| crystal | space group | functional | result |
|---|---|---|---|
| MoWCSi | P3m1 | DFT-PBE | unit-cell volume 50.82 Å³; number of atoms in the cell 4 |
| CdCeCsSe₃ | Cmcm | B3LYP | conventional cell volume 876.5 Å³; number of atoms in the cell 24 |
| NbV | Fd3̄m | DFT-PBEsol | conventional cell volume (16 atoms) 244.7 Å³ |
| AlAgBr₄ | P4̄2c | DFT (r2SCAN) | unit cell volume 409.8 Å³; number of atoms in the cell 12; volume per atom 34.15 Å³ |
| ScAgSSe | R3m | DFT-PBEsol | unit-cell volume (hexagonal axes, Z = 3) 258.0 Å³; volume per atom 21.50 Å³ |
| SnInTi₆ | P6̄m2 | hybrid DFT (HSE06) | unit-cell volume (8 atoms) 141.7 Å³; volume per atom 17.71 Å³ |
| ZnCuO₂ | P3m1 | DFT-PBE | conventional cell volume 48.40 Å³; number of formula units Z 1 |
| EuAsO₂Br | P2₁/m | DFT (r2SCAN) | cell volume 206.5 Å³; number of atoms in the cell 10 |
| IrMnHf₂ | I4/mmm | r2SCAN+rVV10 | volume of the conventional unit cell (8 atoms) 130.5 Å³ |
| RhInNiMgO₆ | R3 | DFT (r2SCAN) | volume of the unit cell (hexagonal axes) 633.6 Å³; number of atoms in the cell 60 |
| Ga₂In₂PAs₃ | Pmm2 | hybrid DFT (HSE06) | volume of the unit cell 199.4 Å³; number of formula units Z 1 |
| Cu₄TiMg | F4̄3m | PET-MAD-S 1.6 (machine-learned potential) | volume of the unit cell 323.0 Å³; number of formula units Z 4 |
| ScFeZn₂O₅ | P3̄m1 | r2SCAN+U | cell volume V (Z = 2) 208.3 Å³; volume per atom 11.57 Å³ |
| PbEu | P4/mmm | DFT (r2SCAN) | unit-cell volume (Z = 1) 62.48 Å³ |
| AsCu₃ | Pm3̄m | MACE-MPA-0 (machine-learned potential) | unit cell volume 53.14 Å³; number of atoms in the cell 4; volume per atom 13.28 Å³ |
| CrMg₅As₄ | P3̄m1 | r2SCAN+rVV10 | unit cell volume 412.4 Å³; number of atoms in the cell 20; volume per atom 20.62 Å³ |